Calculated properties

DFT (PBEsol) predicts that Y₂ZnC in P6₃/mmc has a unit cell volume of 161.9 Å³ and a number of atoms in the cell of 8.

HSEsol gives Ca₂Co₃Ag in R3̄m (remark: doubtful) a unit cell volume (hexagonal axes) of 324.0 Å³, a number of formula units Z of 3 and a volume per atom of 18.00 Å³.